formula, symmetry, functional, maximum thickness-shear electromechanical coupling coefficient k² [%], "maximum e31,f [C m⁻²]", "(e31,f²/ε)_max [GPa]"
SrSmO(BO3), R32, GGA-PBEsol, 1.6, 0.61, 2.3
Li2HgBr4, P-42m, GGA-PBEsol, 10.1, 0.28, 1.1